Computed values

1. ScAg4F7 in C2/m: DFT-r2SCAN (remark: elastically unstable) density 5.67 g/cm³